Compound & Space group & Case & Method & Remark & Result \\
\hline
Sr2PtSe & R-3m & - & DFT-PBEsol & doubtful & static dielectric constant 15.2 \\
V-Mo-Cr compound VMo$_{4}$Cr & P4/mmm & - & DFT-r2SCAN & - & permittivity at 633 nm (ε1) 0.50; permittivity at 633 nm (ε2) 34 \\
Rb$_{2}$ZnGeSe$_{4}$ & I$\bar{4}$2m & - & r²SCAN+rVV10 & - & formation energy -0.97 eV per atom \\
ordered Cs$_{0.5}$Na$_{2.5}$Sb & Immm & - & r²SCAN+rVV10 & - & electron density of states mass 0.15 m_e; effective density of conduction states at 300 K 1.5e+18 per cm³; distance to the next conduction band 0.91 eV; hole mass 0.88 m_e; hole density of states mass 2.3 m_e; effective density of valence states at 300 K 8.9e+19 per cm³ \\
TiSe$_{2}$(0001) (P$\bar{3}$m1) covered by TiIr$_{3}$(111) (Pm$\bar{3}$m) & - & - & r²SCAN+rVV10 & - & work of separation 1.69 J/m²; shortest distance across 2.45 Å; contact potential -0.38 eV \\
CaAsO3 & P-1 & - & DFT-r2SCAN & - & bulk modulus 58 GPa \\
indium molybdenum oxide (In$_{3}$MoO$_{7}$) & P2$_{1}$ & - & r²SCAN+U & - & nearest neighbours (Mo–O) 1.81 Å; nearest neighbours (In–O) 2.10 Å \\
h-ZrRuP & P-62m & - & DFT-r2SCAN & - & vibrational free energy (50 K) 40 meV/atom; vibrational free energy (100 K) 37 meV/atom; vibrational free energy (200 K) 23 meV/atom; vibrational free energy (298 K) -2 meV/atom; vibrational free energy (600 K) -118 meV/atom; vibrational free energy (1000 K) -331 meV/atom \\
zinc gold fluoride (ZnAuF$_{3}$) & Pmmm & - & DFT-r2SCAN & - & net magnetic moment 0.00 μB per atom \\
C$_{6}$H$_{18}$Cr$_{2}$N$_{12}$ & R$\bar{3}$ & under uniaxial strain of +1.6% in the [1$\bar{1}$00] direction & SOGGA11 & doubtful & mean electron effective mass 8.00 electron masses \\
Y$_{4}$SbSe$_{2}$ & Cmcm & - & r²SCAN+rVV10 & - & mean Bader charge (Y) 1.41 e; mean Bader charge (Sb) -2.09 e; mean Bader charge (Se) -1.78 e \\
Sc$_{3}$SI$_{4}$Br$_{3}$ & P3m1 & - & r²SCAN+rVV10 & - & energy above hull 36 meV/atom; cohesive energy 4.07 eV/atom; density 4.24 g/cm³; formation energy with spin-orbit coupling -1.699 eV/atom \\
Mg-Ni-Sn compound MgNi$_{3}$Sn$_{3}$ & R$\bar{3}$ & - & DFT-r2SCAN & - & colour CIELAB (L*) 79; colour CIELAB (a*) -5; colour CIELAB (b*) 9; colour CIELAB (C*) 10 \\
ordered CaIrIn$_{1.5}$Ga$_{0.5}$ & Cm & - & DFT-r2SCAN & - & plasma frequency 4.34 eV; rms Fermi velocity 5.71 ×10⁵ m/s; resistivity times mean free path 15.7 ×10⁻¹⁶ Ω m²; lowest plasma frequency 2.87 eV; highest plasma frequency 5.05 eV; resistivity times mean free path along best axis 11.2 ×10⁻¹⁶ Ω m² \\
La-Ir-Sn compound La$_{5}$Ir$_{4}$Sn$_{10}$ & P4/mbm & (100) surface, terminated by a half-occupied layer of LaSn$_{2}$, with Ir, Sn, La, Sn, Sn, La, Sn, Ir, Ir, Sn, La, Sn, Sn, La, Sn, Ir, LaSn$_{2}$ and Ir beneath & DFT-r2SCAN & - & tensile surface stress averaged over directions 1.3 N/m \\
Sr-Cu-Al compound SrCu$_{5}$Al$_{7}$ & Imm2 & - & DFT-r2SCAN & metallic, and in good metals electrons carry most of the heat & bulk over shear modulus 1.37; longitudinal sound speed 6.38 km/s; transverse sound speed 3.88 km/s; mean sound speed 4.29 km/s; Debye temperature 516 K; minimum lattice thermal conductivity 1.3 W/(m K) \\
strontium nickel rhodium carbide (Sr$_{4}$NiRh$_{2}$C$_{5}$) & C2/m & - & DFT-r2SCAN & - & electrons per atom (filled shells, Ni 3d) 8.8; band centre from the Fermi level (filled shells, Ni 3d) -1.63 eV; electrons per atom (filled shells, Rh 4d) 8.4; band centre from the Fermi level (filled shells, Rh 4d) -2.42 eV; electrons per atom (filled shells, C 2p) 3.4; band centre from the Fermi level (filled shells, C 2p) -4.57 eV \\
melt-quenched amorphous Si$_{0.7}$Zn$_{0.24}$Al$_{0.06}$O$_{1.73}$ & - & - & r²SCAN+rVV10 & a learned potential made the glass & mean Born charge (Al) 2.68 e; mean Born charge (O) -1.66 e; mean Born charge (Si) 3.20 e; mean Born charge (Zn) 1.95 e \\
Li12As2BiP & Imm2 & -3.6% uniaxial strain along [010], other dimensions held & PBE0-1/3 & - & calculated smallest direct gap 3.057 eV \\
silver fluoride (Ag$_{2}$F$_{5}$) & C2/c & - & DFT-r2SCAN & - & field gradient Vzz (Ag) -14.7 ×10²¹ V/m²; field gradient's asymmetry (Ag) 0.67 \\
lanthanum gallium telluride (La$_{5}$GaTe$_{8}$) & I$\bar{4}$ & - & HSE06 + spin-orbit coupling & - & undoped conductivity over relaxation time (900 K) 0.0014 ×10¹⁸ per Ω m s \\
Sr(NO3)2 & Pa-3 & - & DFT-r2SCAN & - & calculated band gap 4.40 eV \\
Ca4As2Se & Fd-3m & - & r²SCAN+rVV10 & - & bulk over shear modulus 3.21; longitudinal sound speed 4.37 km/s; transverse sound speed 2.05 km/s; mean sound speed 2.31 km/s; Debye temperature 216 K; minimum lattice thermal conductivity 0.46 W/(m K) \\
Mg5NiZn4 & P4/mmm & (110) surface, 4.5 Å film & DFT-r2SCAN & doubtful & density of states within about 0.2 eV of the Fermi level 0.421 states/eV per atom \\